| crystal | symmetry | functional | result |
|---|---|---|---|
| Sm2CuMnO6 | P21/c | HSE06 hybrid DFT | unit cell volume 225.6 Å³; number of formula units Z 2 |
| Ruddlesden-Popper PbBa₂O₄ | I4/mmm, no. 139 | r2SCAN meta-GGA | unit cell volume 248.6 Å³; number of atoms in the cell 14; volume per atom 17.76 Å³ |